Calculated properties

With r²SCAN+rVV10 with HSE06 band edges, we obtain for F-43m BeS(110) on Pnma Sr3SiO(010), fit 3 a VBO (BeS − Sr3SiO) of -3.45 eV and a CBO (BeS − Sr3SiO) of -0.0557 eV.